First-principles data

| Compound | Space group | Case | Method | Remark | Result |
|---|---|---|---|---|---|
| hexagonal scandium copper germanide (Sc3Cu4Ge2) | #189 | - | DFT-r2SCAN | - | colour CIELAB (L*) 76; colour CIELAB (a*) 1; colour CIELAB (b*) 0.00; colour CIELAB (C*) 1 |
| monoclinic palladium gallium oxide (Pd2Ga2O7) | #10 | - | DFT-r2SCAN | - | volume 10.7 Å³/atom |
| monoclinic CrOSe | #12 | - | DFT-r2SCAN | - | mean Bader basin volume (Cr) 9.2 Å³; mean Bader basin volume (O) 11.9 Å³; mean Bader basin volume (Se) 25.6 Å³ |
| monoclinic lithium gold fluoride (LiAuF4) | #15 | - | DFT-r2SCAN | - | electronic permittivity 2.54; ionic permittivity 2.15; refractive index 1.59; birefringence 0.093; reflectance below the gap 0.052; electronic polarisability 6.23 Å³ per formula unit |
| monoclinic thallium mercury bromide (Tl2HgBr4) | #12 | - | r²SCAN+rVV10 | - | band centre from the valence band top (filled shells, Br 4p) -1.66 eV |
| monoclinic C14H12CdN6O2S2 | #14 | - | r²SCAN+rVV10 | - | electron mass (at 9° from c) 4.0 m_e; electron mass (at 9° from the normal to the bc plane) 11 m_e; electron mass (along b) 20 m_e |
| monoclinic Bi2SSeI2 | #6 | 2D sheet, 2-layer slab | DFT (LDA) | - | hole mass (harmonic mean over directions) 0.988 m_e |
| rhombohedral lead silicide (Pb2Si3) | #166 | - | DFT-PBEsol | metallic, and in good metals electrons carry most of the heat; the lattice part leaves out scattering by electrons, so may be too high | lowest optical phonon at the zone centre (negative if imaginary) 26.65 cm⁻¹; mean lattice thermal conductivity at 300 K 11.02 W/(m K); lattice thermal conductivity across the c axis at 300 K 13.14 W/(m K); lattice thermal conductivity along the c axis at 300 K 6.782 W/(m K); mean lattice thermal conductivity at 300 K with a single isotope of each element 11.17 W/(m K) |